Computed values

YTi3N4 (space group Pm-3m, no. 221); DFT (PBE); unit cell volume (Z = 1): 87.22 Å³; volume per atom: 10.90 Å³